First-principles data

Formula & Space group & Case & Functional & Remark & Result \\
\hline
Ni$_5$AuZn$_6$ & Cmmm & - & r2SCAN & - & elastic modulus c$_{44}$ 92.7 GPa; elastic modulus c$_{55}$ 98.8 GPa; elastic modulus c$_{66}$ 85.8 GPa \\
Sr$_6$CaHf(BO$_3$)$_6$ & R$\bar{3}$ & - & r2SCAN & - & elastic modulus c$_{11}$ 114 GPa; elastic modulus c$_{12}$ 34.7 GPa; elastic modulus c$_{13}$ 44.8 GPa; elastic modulus c$_{33}$ 158 GPa; elastic modulus c$_{44}$ 46.5 GPa; elastic modulus c$_{14}$ -2.6 GPa \\
SeTe & C2/m & - & LDA & - & density of states N(E) averaged over approximately E$_F$ ± 0.2 eV 0.335 states/eV per atom \\
Ru2AlP & Cmcm & - & HSE06 & - & density of states N(E) averaged over approximately E$_F$ ± 0.2 eV 0.195 states/eV per atom \\
tetragonal SrO$_2$(001)/orthorhombic ZrO$_2$(100) junction & - & - & r²SCAN+rVV10 & - & work of separation (WoS) 1.17 J/m2; d$_{min}$ (film–substrate) 2.37 Å; interface dipole Δ -2.21 eV \\
La$_8$IrSn$_2$ & C2/m & - & r2SCAN & - & average volume per atom 32.1 Å3/atom \\
Tl2SrPu3O12 & P-1 & - & r²SCAN+U & - & 6s-projected electron count per Tl site in the occupied bands 1.8; Tl 6s-band center vs. VBM (occupied states) -2.74 eV; 6p-projected electron count per Tl site in the occupied bands 0.4; Tl 6p-band center vs. VBM (occupied states) -2.87 eV; 6d-projected electron count per Pu site in the occupied bands 1.6; Pu 6d-band center vs. VBM (occupied states) -3.59 eV \\
CaSe$_4$Br$_6$ & P$\bar{1}$ & - & r²SCAN+rVV10 shifted to the HSE06 gap & - & theoretical absorption threshold measured from the band-gap energy 0.19 eV; threshold energy for direct absorption of 10 per micrometer 2.60 eV; α$_{dir}$(589 nm) 0.00 per μm; ideal solar cell efficiency for a 0.5 μm thick absorber with direct absorption only 11.8 % \\
ZnAuF$_6$ & R$\bar{3}$ & - & HSE06 & - & theoretical bandgap 2.14 eV \\
PtAu$_3$ & C2/m & - & LDA & - & average volume per atom 16.2 Å3/atom \\
Ca$_2$Zr$_3$O$_8$ & C2/m & Ce on the Ca site (Ce$_{\mathrm{Ca}}$), in the growth that favours it most & r²SCAN with HSE06 band edges & further charges may be stable & formation energy with the Fermi level at midgap -1.82 eV \\
ZnInGaO$_4$ & R3m & vanadium on the Ga site & DD-RSH-CAM & - & full width at half maximum of the emission band at room temperature for hole capture at charge 0 0.80 eV \\